Computed values

formula; symmetry; functional; remark; bulk modulus divided by modulus of rigidity; speed of longitudinal sound waves [km/s]; transverse acoustic velocity [km/s]; mean sound velocity vm [km/s]; Debye temperature [K]; minimum lattice thermal conductivity [W m-1 K-1]
MgCdS2; R3m; DFT-r2SCAN; -; 3.17; 4.95; 2.33; 2.62; 271; 0.64
Mg₃Rh₄Ge; #123; DFT-r2SCAN; metallic, and in good metals electrons carry most of the heat; 1.83; 5.68; 3.20; 3.56; 437; 1.1
Sc₃In₂; #166; DFT-r2SCAN; metallic, and in good metals electrons carry most of the heat; 1.71; 4.87; 2.79; 3.10; 325; 0.72
Nb6Mo5Al; Immm; DFT-r2SCAN; metallic, and in good metals electrons carry most of the heat; 2.67; 5.98; 2.99; 3.35; 390; 1.0
Ti3PdAl4; P4/mmm; DFT-r2SCAN; metallic, and in good metals electrons carry most of the heat; 1.82; 6.89; 3.88; 4.31; 514; 1.3
Yb₂Ni₁₂P₇; #174; DFT-r2SCAN; metallic, and in good metals electrons carry most of the heat; 2.58; 5.71; 2.89; 3.24; 420; 1.2
Rb2ZrF6; P-3m1; DFT-r2SCAN; -; 1.89; 3.45; 1.92; 2.14; 247; 0.61
Zr₄Cr; #87; DFT-r2SCAN; metallic, and in good metals electrons carry most of the heat; 3.44; 4.31; 1.97; 2.22; 237; 0.59